Nd(IO3)3 (space group P21/c), Hf on Nd's site | r2SCAN with HSE06 band edges | emission width at 300 K (hole capture at charge -1): 0.62 eV